Computed values

DFT (PBEsol) run on WTi2SiC4 (P3m1), (11-20) surface, 4.8 Å film finished: surface formation energy = 2.04 J/m2
r2SCAN+rVV10 run on CdI2-type MgI₂ (P3̄m1), (101̄0) surface, I-terminated, with Mg beneath finished: surface formation energy = 0.28 J/m2